Task: estimate the DFT-r2SCAN result for FeNi4Rh in Amm2.
Answer: elastic constant C44 78.7 GPa, elastic constant C55 76.7 GPa and elastic constant C66 68.7 GPa

Q: What does r2SCAN+rVV10 give for C4H6CuO5 in Pmn2_1?
A: The elastic constant C11 is 79.4 GPa, the elastic constant C12 is 14.9 GPa, the elastic constant C13 is 24.0 GPa, the elastic constant C22 is 26.4 GPa, the elastic constant C23 is 12.1 GPa and the elastic constant C33 is 24.8 GPa.